## delafossite CuInO2 (space group R-3m)
PET-OMat-S+D3(BJ) (machine-learned potential) results
unit cell volume (hexagonal axes, Z = 3): 166.9 Å³

## MgPd5Al2 (space group Fmmm)
PET-OMat-S (machine-learned potential) results
unit cell volume: 482.7 Å³
number of atoms in the cell: 32

## InAl2P2As (space group I-4m2)
HSE results
unit cell volume: 275.1 Å³
number of atoms in the cell: 12

## RbNaGeO3 (space group Pna21)
r²SCAN results
unit cell volume (24 atoms): 368.2 Å³

## Sr5Zn2 intermetallic (space group C2/c)
PET-OMat-S (machine-learned potential) results
unit cell volume: 1171 Å³
number of atoms in the cell: 28
volume per atom: 41.82 Å³

## calcium magnesium telluride CaMgTe2 (space group Fd-3m)
r2SCAN+rVV10 results
unit cell volume (64 atoms): 1850 Å³

## Ba2CdF6 (space group Immm)
WC results
unit cell volume: 309.8 Å³
number of formula units Z: 2
volume per atom: 17.21 Å³

## Lu2C3N6 (space group R-3c)
PET-MAD-S 1.6 (machine-learned potential) results
unit cell volume (hexagonal axes): 1009 Å³
number of formula units Z: 6
volume per atom: 15.28 Å³

## lithium calcium lanthanum fluoride Li2CaLaF8 (space group I-4)
r²SCAN results
unit cell volume (24 atoms): 311.8 Å³

## titanium nitride Ti6N (space group P-31m)
BEEF-vdW results
unit cell volume (7 atoms): 108.1 Å³

## indium tungsten oxide In4WO5 (space group P2/c)
r²SCAN results
unit cell volume (80 atoms): 1290 Å³

## Mg5Se4Te (space group R3m)
HSE results
unit cell volume (hexagonal axes): 832.4 Å³
number of formula units Z: 3

## pyrite-type plumbic oxide
GGA-PBEsol results
unit cell volume: 155.6 Å³
number of formula units Z: 4

## L12 ScPt3 (space group Pm-3m)
r2SCAN+rVV10 results
unit cell volume (4 atoms): 62.24 Å³

## ZrTi2Pt2NiGe3 (space group Imm2)
HSE results
unit cell volume (Z = 2): 309.0 Å³

## SiSn (space group Pm-3m)
PET-OMAD-S (machine-learned potential) results
unit cell volume: 40.95 Å³
number of formula units Z: 1